Calculated properties

- Sm₃NiGaS₇ (#173): DFT (PBE) conventional cell volume (24 atoms) 511.4 Å³
- Hf₂TiTaS₂Te₅Se (#6): rVV10 conventional cell volume (12 atoms) 327.2 Å³
- Ba4Ni (Fdd2): DFT (PBEsol) conventional cell volume 1890 Å³, number of formula units Z 8
- Cu2ScS3 (Cmmm): DFT (r2SCAN) conventional cell volume 211.6 Å³, number of atoms in the cell 12, volume per atom 17.63 Å³